Calculated properties

Task: estimate the r2SCAN+DMFT at 600 K with a fixed double counting result for Zr2Mn3Fe (Ama2) (double counting: fixed, bands: r2scan, kelvin: 600).
Answer: share of the density of states projected onto magnetic ions at the poorer gap edge in dynamical mean-field theory (0 if there is no gap or a wide band sets it) 0.00 %

Task: estimate the r2SCAN+DMFT at 600 K with J = 0.5 eV and a fixed double counting result for Co2MnSn (Fm-3m) (j: 0.5, double counting: fixed, bands: r2scan, kelvin: 600).
Answer: share of the density of states projected onto magnetic ions at the poorer gap edge in dynamical mean-field theory (0 if there is no gap or a wide band sets it) 0.00 %

Q: What does r2SCAN+DMFT at 600 K with a fixed double counting give for K2Ba2Fe3Ru5As4P4 (Cmm2) (double counting: fixed, bands: r2scan, kelvin: 600)?
A: The share of the density of states projected onto magnetic ions at the poorer gap edge in dynamical mean-field theory (0 if there is no gap or a wide band sets it) is 0.00 %.

Task: estimate the PBEsol+DMFT at 600 K with a fixed double counting result for TiFeAl (Cmcm) (double counting: fixed, bands: pbesol, kelvin: 600).
Answer: share of the density of states projected onto magnetic ions at the poorer gap edge in dynamical mean-field theory (0 if there is no gap or a wide band sets it) 0.00 %

Q: What does r2SCAN+DMFT at 600 K give for Sc2TiN3 (I4/mmm)?
A: The share of the density of states projected onto magnetic ions at the poorer gap edge in dynamical mean-field theory (0 if there is no gap or a wide band sets it) is 0.00 %.

Q: What does PBEsol+DMFT at 600 K with a fixed double counting give for Mn3Co4Al (I4/mmm)?
A: The share of the density of states projected onto magnetic ions at the poorer gap edge in dynamical mean-field theory (0 if there is no gap or a wide band sets it) is 0.00 %.

Q: What does r2SCAN+DMFT at 600 K give for CrV2O7 (C2/c) (double counting: following, bands: r2scan, kelvin: 600)?
A: The share of the density of states projected onto magnetic ions at the poorer gap edge in dynamical mean-field theory (0 if there is no gap or a wide band sets it) is 0.00 %.

Task: estimate the PBEsol+DMFT at 600 K result for Sr2CoO4 (I4/mmm) (double counting: following, bands: pbesol, kelvin: 600).
Answer: share of the density of states projected onto magnetic ions at the poorer gap edge in dynamical mean-field theory (0 if there is no gap or a wide band sets it) 0.00 %

Task: estimate the PBEsol+DMFT at 600 K result for HoCu2O4 (C2/c) (double counting: following, kelvin: 600) (remark: 4f levels left out).
Answer: share of the density of states projected onto magnetic ions at the poorer gap edge in dynamical mean-field theory (0 if there is no gap or a wide band sets it) 0.00 %

Q: What does r2SCAN+DMFT at 600 K with a fixed double counting give for Ti2(CN2)3 (R-3c) (double counting: fixed, bands: r2scan, kelvin: 600)?
A: The share of the density of states projected onto magnetic ions at the poorer gap edge in dynamical mean-field theory (0 if there is no gap or a wide band sets it) is 0.00 %.

Q: What does r2SCAN+DMFT at 600 K give for Nb2VN3 (P-3m1) (double counting: following, bands: r2scan, kelvin: 600)?
A: The share of the density of states projected onto magnetic ions at the poorer gap edge in dynamical mean-field theory (0 if there is no gap or a wide band sets it) is 0.00 %.

Task: estimate the r2SCAN+DMFT at 600 K with a fixed double counting result for Mo2FeBe2 (P4/mbm) (double counting: fixed, bands: r2scan, kelvin: 600).
Answer: share of the density of states projected onto magnetic ions at the poorer gap edge in dynamical mean-field theory (0 if there is no gap or a wide band sets it) 0.00 %

Q: What does PBEsol+DMFT at 600 K with a fixed double counting give for LuCoGe (Pnma)?
A: The share of the density of states projected onto magnetic ions at the poorer gap edge in dynamical mean-field theory (0 if there is no gap or a wide band sets it) is 0.00 %.

Task: estimate the r2SCAN+DMFT at 600 K with a fixed double counting result for Heusler Co2FeIn (Fm-3m).
Answer: share of the density of states projected onto magnetic ions at the poorer gap edge in dynamical mean-field theory (0 if there is no gap or a wide band sets it) 0.00 % and mean long-time local moment on iron in dynamical mean-field theory 2.68 Bohr magnetons

Q: What does PBEsol+DMFT at 600 K with a fixed double counting give for RhAl2 (Fd-3m)?
A: The share of the density of states projected onto magnetic ions at the poorer gap edge in dynamical mean-field theory (0 if there is no gap or a wide band sets it) is 0.00 %.

Task: estimate the r2SCAN+DMFT at 600 K result for NaSrNbVO6 (I4122) (double counting: following, bands: r2scan, kelvin: 600).
Answer: share of the density of states projected onto magnetic ions at the poorer gap edge in dynamical mean-field theory (0 if there is no gap or a wide band sets it) 0.00 %

Task: estimate the PBEsol+DMFT at 600 K with a fixed double counting result for LaCoC (P4/mmm) (double counting: fixed, bands: pbesol, kelvin: 600).
Answer: share of the density of states projected onto magnetic ions at the poorer gap edge in dynamical mean-field theory (0 if there is no gap or a wide band sets it) 0.00 %

Task: estimate the r2SCAN+DMFT at 600 K with a fixed double counting result for Ti7Mn8Sn5 (P4/m).
Answer: share of the density of states projected onto magnetic ions at the poorer gap edge in dynamical mean-field theory (0 if there is no gap or a wide band sets it) 0.00 %

Task: estimate the r2SCAN+DMFT at 600 K with a fixed double counting result for MnCo2B4 (Immm) (double counting: fixed, kelvin: 600).
Answer: share of the density of states projected onto magnetic ions at the poorer gap edge in dynamical mean-field theory (0 if there is no gap or a wide band sets it) 0.00 %

Q: What does r2SCAN+DMFT at 600 K with a fixed double counting give for Sr2CuO4 (I4/mmm) (double counting: fixed, bands: r2scan, kelvin: 600)?
A: The share of the density of states projected onto magnetic ions at the poorer gap edge in dynamical mean-field theory (0 if there is no gap or a wide band sets it) is 0.00 %.

Task: estimate the r2SCAN+DMFT at 600 K with a fixed double counting result for Fe3Pt4Ag (P4/mmm).
Answer: share of the density of states projected onto magnetic ions at the poorer gap edge in dynamical mean-field theory (0 if there is no gap or a wide band sets it) 0.00 %

Task: estimate the PBEsol+DMFT at 600 K with U = 6.8 eV and J = 0.95 eV result for LiMn4N4 (I4/m) (u: 6.8, j: 0.95, double counting: following, bands: pbesol, kelvin: 600).
Answer: share of the density of states projected onto magnetic ions at the poorer gap edge in dynamical mean-field theory (0 if there is no gap or a wide band sets it) 0.00 %

Q: What does PBEsol+DMFT at 600 K give for Sr2MnO4 (I4/mmm)?
A: The share of the density of states projected onto magnetic ions at the poorer gap edge in dynamical mean-field theory (0 if there is no gap or a wide band sets it) is 59 %.

Q: What does r2SCAN+DMFT at 600 K with a fixed double counting give for MnCo3 (Pmmn)?
A: The share of the density of states projected onto magnetic ions at the poorer gap edge in dynamical mean-field theory (0 if there is no gap or a wide band sets it) is 0.00 %.

Q: What does PBEsol+DMFT at 600 K with a fixed double counting give for CrRu4Ga2Al (I41/amd)?
A: The share of the density of states projected onto magnetic ions at the poorer gap edge in dynamical mean-field theory (0 if there is no gap or a wide band sets it) is 0.00 %.

Q: What does PBEsol+DMFT at 600 K with a fixed double counting give for VMn2 (I4/mmm) (double counting: fixed, bands: pbesol, kelvin: 600)?
A: The share of the density of states projected onto magnetic ions at the poorer gap edge in dynamical mean-field theory (0 if there is no gap or a wide band sets it) is 0.00 %.

Task: estimate the r2SCAN+DMFT at 600 K with U = 6.1 eV result for VO (Pm-3m) (u: 6.1, double counting: following, bands: r2scan, kelvin: 600).
Answer: share of the density of states projected onto magnetic ions at the poorer gap edge in dynamical mean-field theory (0 if there is no gap or a wide band sets it) 0.00 %

Task: estimate the PBEsol+DMFT at 600 K with a fixed double counting result for Mn2VGa (Fm-3m) (double counting: fixed, kelvin: 600).
Answer: share of the density of states projected onto magnetic ions at the poorer gap edge in dynamical mean-field theory (0 if there is no gap or a wide band sets it) 0.00 %